crystal, space group, theory, remark, intrinsic σ/τ along the a axis at 300 K [×10¹⁸ per Ω m s], intrinsic σ/τ along the a axis at 600 K [×10¹⁸ per Ω m s], intrinsic σ/τ along the a axis at 900 K [×10¹⁸ per Ω m s], c-axis electrical conductivity per relaxation time σ/τ of the undoped material at 300 K [×10¹⁸ per Ω m s], c-axis electrical conductivity per relaxation time σ/τ of the undoped material at 600 K [×10¹⁸ per Ω m s], c-axis electrical conductivity per relaxation time σ/τ of the undoped material at 900 K [×10¹⁸ per Ω m s]
AgIn5Te8, P-42m, r2SCAN with spin–orbit coupling, "The undoped crystal's own electrons and holes change the coefficient by 10 μV/K or more up to 10¹⁸ per cm³ at 600 K and up to 10¹⁹ at 900 K, and the second set's often at heavier doping and lower temperature too. Those values, of which some even have their sign reversed, hang on the gap, and on giving electrons and holes the same relaxation time. r2SCAN usually makes a gap too narrow. HSE06 gives these bands a gap of 0.90 eV", 1e-05, 0.012, 0.18, 6.7e-06, 0.0081, 0.12